1. BaCuScS3 (Cmcm): phonons at Γ and the response to a field (r2SCAN) zero-frequency dielectric constant ε(0) given to AMSET 17.5, polar phonon effective energy ħω_eff 34 meV
2. chalcopyrite GaAlAs2 (I-42d), Mg on Al's site, in the growth that favours it most: r2SCAN with HSE06 band edges (remark: further charges may be stable) formation energy at the VBM for charge state -1 1.28 eV
3. Pb5SnO8 (P21212): HSE calculated E_gap 2.43 eV
4. a-Si-Ba-Al-B-O (cation ratio Si:Ba:Al:B = 45:29:17:9): r²SCAN (remark: a learned potential made the glass) static dielectric constant ε0 8.14
5. Ba6ZrS8 (Fm-3m): r²SCAN compression modulus 43 GPa
6. Ta6RhAu (Pm-3): r²SCAN (remark: metallic, and in good metals electrons carry most of the heat) B/G 2.18, longitudinal acoustic velocity 4.69 km s⁻¹, shear-wave speed cs 2.51 km s⁻¹, vm 2.80 km s⁻¹, Debye temperature 322 K, glass limit of κ_lat 0.81 W/(m K)
7. α-BeO, B_Be–F_O pair: HSE (remark: B_Be–F_O(-4) can rearrange into a lower defect; B_Be–F_O(-4) may not be converged; B_Be–F_O can rearrange into a lower defect; shallow levels aren't counted) lowest stable charge state q_min -4 e
8. AgAl3As2Se2 (P-4m2): r2SCAN+SOC valence-band spin splitting 0.00 meV, conduction band spin-splitting energy 0.00 meV
9. double perovskite Ba2MnWO6: r2SCAN+U Ba 5p orbital occupancy per atom 5.9, occupied Ba 5p band center relative to the valence band maximum -11.52 eV, Mn 3d orbital occupancy per atom 5.2, occupied Mn 3d band center relative to the valence band maximum -2.10 eV, W 5d orbital occupancy per atom 3.0, occupied W 5d band center relative to the valence band maximum -4.99 eV
10. Cu2ZnSiTeS3 (Cm), V_Si: HSE double donor level (2+/+) above Ev 0.18 eV, double donor level (2+/+) below Ec 1.67 eV, donor level (+/0) above Ev 0.52 eV, donor level (+/0) below Ec 1.32 eV, acceptor level (0/-) above Ev 0.74 eV, acceptor level (0/-) below Ec 1.10 eV
11. K2TlLaF8 (P2/m): r²SCAN E_above_hull 47 meV atom⁻¹, atomization energy per atom 4.41 eV/atom, theoretical density 4.92 g/cc, DFT+SOC formation energy -3.174 eV/atom
12. Bi2Te2O7 (C2/m), electrons: HSE06+SOC 900 K Seebeck coefficient when doped to 1e+18 carriers per cubic centimeter -754 μV K⁻¹, 900 K Seebeck coefficient when doped to 1e+19 carriers per cubic centimeter -556 μV K⁻¹, 900 K Seebeck coefficient when doped to 1e+20 carriers per cubic centimeter -359 μV K⁻¹, 900 K Seebeck coefficient when doped to 1e+21 carriers per cubic centimeter -170 μV K⁻¹
13. CsAuMnTe2 (Cmme), on the lattice of CsAuHgTe2: HSE mean nearest-neighbour distance 2.930 angstrom, mean Mn-site bond distance (CN = 4) 2.818 angstrom
14. Sc2Te2Se (Cc), shear strain of +1.5% between the [010] and [001] directions: PET-OMat-S (machine-learned potential) E_strained − E_unstrained 0.655 meV atom⁻¹, τ 0.484 GPa
15. Ti2VRh9 (P4/mmm): r²SCAN ε2 at 0.5 eV excluding the intraband (Drude) term 38, ε2 at 0.75 eV excluding the intraband (Drude) term 39, ε2 at 1 eV excluding the intraband (Drude) term 59, ε2 at 1.25 eV excluding the intraband (Drude) term 50, ε2 at 1.5 eV excluding the intraband (Drude) term 64, ε2 at 2 eV excluding the intraband (Drude) term 48
16. BaScAs (P4/nmm): r2SCAN+rVV10 exfoliation energy per unit area 41.5 meV Å⁻², E_exfol/atom 131 meV atom⁻¹, monolayer density of states at the Fermi level 0.53 per eV per atom, work function W of the 2D sheet 2.74 eV, M_tot (monolayer) 0.09 μB per formula unit